DFT results

Q: What does MEAM (force field) give for Mn3Fe2Co2 (R3m)?
A: The conventional cell volume (hexagonal axes) is 246.7 Å³ and the number of atoms in the cell is 21.

Task: estimate the PET-OMAD-S+D3(BJ) (machine-learned potential) result for SnGe3O8 (C2/m).
Answer: conventional cell volume (24 atoms) 238.5 Å³

Q: What does vdW-DF-cx give for InSiTe3 (P-31m)?
A: The conventional cell volume (Z = 2) is 303.9 Å³.

Q: What does DFT-r2SCAN give for Mg4SnN4 (P-1)?
A: The conventional cell volume is 226.8 Å³ and the number of atoms in the cell is 18.

Q: What does DFT-PBEsol give for CuReO4 (Fd-3m)?
A: The conventional cell volume (48 atoms) is 631.7 Å³.

Task: estimate the SCAN result for MgPdCuGa (F-43m).
Answer: conventional cell volume 227.0 Å³, number of formula units Z 4 and volume per atom 14.19 Å³

Task: estimate the MACE-MPA-0 (machine-learned potential) result for Si2GeO6 (C2).
Answer: conventional cell volume 244.8 Å³ and number of formula units Z 2

Task: estimate the r²SCAN+rVV10 result for Tl2CO3 (C2/m).
Answer: conventional cell volume (24 atoms) 409.6 Å³